compound, space group, system, theory, remark, "Ea(CH4(g) dissociative adsorption, r2SCAN) [eV]"
Cr3S16Ta9, P-3m1, (0001) slab, r2SCAN meta-GGA, "on (0001), with the saddle 0.17 eV below the gas", 0.00